{"formula": "hexagonal Nb3AuC2", "sg": "P63/mmc", "xc": "r2SCAN", "formation energy [eV per atom]": -0.52}
{"formula": "monoclinic SrYScTe4", "sg": "P2/m", "case": "at 600 K", "xc": "r²SCAN+rVV10", "third-order anharmonic force in classically sampled thermal configurations as a percent of the harmonic force": 27, "4ph percentage of the scattering rate of heat-carrying modes": 11, "Wigner coherence term as a percentage of total κL": 10}
{"formula": "tetragonal MoPt4", "sg": "I4/m", "case": "+1.2% biaxial strain in the (001) plane", "xc": "PBEsol", "average volume per atom [Å3/atom]": 15.1}
{"formula": "hexagonal Ni8AgAu3", "sg": "P-6m2", "xc": "PBEsol", "net magnetic moment μ [μB/atom]": 0.28}
{"formula": "stibnite antimony(III) sulfide", "sg": "Pnma", "xc": "r²SCAN + spin-orbit coupling", "Seebeck coefficient at zero doping and T = 900 K [μV K⁻¹]": -426}
{"formula": "monoclinic C5H6BiCl4N", "sg": "Cc", "xc": "r2SCAN", "powder SHG coefficient [pm/V]": 0.81, "d_max for E(2ω) ∥ E(ω) [pm/V]": 1.47, "nonlinear optical Miller delta δM [pm/V]": 0.075}
{"formula": "tetragonal Y3Mg2Ru", "sg": "P4/mmm", "xc": "PBEsol", "resistivity of a square wire of width 8 nm at 300 K [micro-ohm cm]": 57.6}
{"formula": "monoclinic CdMg5O6", "sg": "Cm", "xc": "MACE-MPA-0+D3(BJ) (machine-learned potential)", "average volume per atom [Å3/atom]": 12.5}
{"formula": "rhombohedral In3B2As2Sb3", "sg": "R3m", "xc": "PBEsol", "D(E) averaged from about 0.2 eV below to about 0.2 eV above EF [states/eV per atom]": 0.272}
{"formula": "YNiLiSi2", "sg": "I-4m2", "xc": "MACE-MPA-0 (machine-learned potential)", "incompressibility [GPa]": 99}
{"formula": "rhombohedral Rh3InSnS2", "sg": "R-3m", "xc": "r2SCAN", "m* of holes parallel to the (001) plane [mₑ]": 0.25, "hole mass parallel to the c-axis [mₑ]": 0.41}
{"formula": "monoclinic InGa3N4", "sg": "Cm", "case": "at 600 K", "xc": "r2SCAN", "median mean free path of heat-carrying phonons [nm]": 110, "median group velocity of heat-carrying phonons [km/s]": 3.4, "median relaxation time of heat-carrying phonons [ps]": 30}
{"formula": "hexagonal MoS2 (molybdenum(IV) sulfide)", "sg": "P-6m2", "xc": "r2SCAN", "r²SCAN bandgap excluding SOC [eV]": 1.13}
{"formula": "orthorhombic Rb5SmO4", "sg": "Pmmn", "xc": "r²SCAN+rVV10", "density of states effective mass for electrons [mₑ]": 0.46, "conduction-band effective DOS at 300 K [cm^-3]": 7.9e+18, "energy separation to the next conduction band [eV]": 1.49, "hole effective mass [mₑ]": 3.8, "hole DOS mass mdh [mₑ]": 3.7, "effective density of states at the valence band edge at 300 K [cm^-3]": 1.8e+20}
{"formula": "tetragonal SrYSb", "sg": "I4/mmm", "xc": "r²SCAN+rVV10", "mean imaginary dielectric constant ε₂ due to interband transitions at wavelengths of 800 to 2500 nm": 7.9}
{"formula": "film of tetragonal ZrO2(001) on rhombohedral SrCeN2(10-14)", "xc": "r²SCAN+rVV10 with HSE06 band edges", "VBM of ZrO2 relative to SrCeN2 [eV]": -2.61, "CBM of ZrO2 relative to SrCeN2 [eV]": 1.11}